Calculated properties

1. C$_{10}$H$_{8}$Cl$_{2}$CuI$_{2}$N$_{2}$ (P$\bar{1}$): rVV10 unit cell volume (25 atoms) 334.5 Å³
2. W$_{2}$PbBaO$_{6}$ (Fm$\bar{3}$m): r2SCAN meta-GGA unit cell volume 520.3 Å³, number of atoms in the cell 40, volume per atom 13.01 Å³
3. potassium chlorate (P$\bar{6}$): r2SCAN meta-GGA unit cell volume (20 atoms) 442.6 Å³
4. Ga$_{2}$AlZr$_{6}$N$_{3}$ (C2/m): DFT (PBEsol) unit cell volume 380.2 Å³, number of formula units Z 2
5. MgLi$_{4}$O$_{3}$ (R$\bar{3}$m): r2SCAN meta-GGA unit cell volume (hexagonal axes) 197.5 Å³, number of atoms in the cell 24
6. fluorite titanium dioxide: SevenNet-0 (machine-learned potential) unit cell volume 112.2 Å³, number of atoms in the cell 12
7. MgH$_{2}$P$_{2}$O$_{5}$ (Fdd2): DFT (PBE) unit cell volume (80 atoms) 1994 Å³
8. Zr$_{3}$C$_{2}$Cl$_{2}$ (R$\bar{3}$m): r2SCAN meta-GGA unit cell volume (hexagonal axes) 362.7 Å³, number of atoms in the cell 21
9. bcc ruthenium: PET-OMat-S (machine-learned potential) unit cell volume 28.59 Å³, number of atoms in the cell 2
10. SrAuO2 (C2/m): MACE-MPA-0 (machine-learned potential) unit cell volume 261.1 Å³, number of formula units Z 4
11. MoHgF$_{6}$ (R$\bar{3}$m): DFT (PBEsol) (remark: doubtful: two programs disagree under PBEsol) unit cell volume (hexagonal axes) 525.8 Å³, number of atoms in the cell 24
12. CoAuO$_{2}$ (R$\bar{3}$m): r2SCAN meta-GGA unit cell volume (hexagonal axes) 131.4 Å³, number of formula units Z 3
13. Sr2PtI (P21/m): PET-OMat-S (machine-learned potential) unit cell volume 267.9 Å³, number of formula units Z 2
14. AlSr$_{2}$SbO$_{6}$ (Fm$\bar{3}$m): CHGNet 0.3.0 (machine-learned potential) unit cell volume 486.4 Å³, number of formula units Z 4
15. Sn$_{2}$InAg$_{7}$ (C2/m): PET-OMat-S (machine-learned potential) unit cell volume (Z = 2) 395.5 Å³, volume per atom 19.78 Å³
16. CsMgPdF6 (Imma): r2SCAN meta-GGA unit cell volume 578.5 Å³, number of formula units Z 4